compound  space group  functional  result
C18H16CoN6O2S2  P-1  r²SCAN+rVV10  formation energy relative to the convex hull 227 meV per atom; atomisation energy per atom 5.02 eV per atom; crystal density 1.70 g/cm^3
Ca3YRhO6  R-3c  r²SCAN  formation energy relative to the convex hull 37 meV per atom; atomisation energy per atom 5.82 eV per atom; crystal density 4.85 g/cm^3
Tl2MgHgI6  R3  r²SCAN+rVV10  formation energy relative to the convex hull 86 meV per atom; atomisation energy per atom 2.28 eV per atom; crystal density 5.91 g/cm^3; energy of formation including the spin-orbit interaction -0.643 eV per atom
KBiSn2Br8  P2/m  r²SCAN+rVV10  formation energy relative to the convex hull 55 meV per atom; atomisation energy per atom 2.83 eV per atom; crystal density 4.38 g/cm^3; energy of formation including the spin-orbit interaction -0.943 eV per atom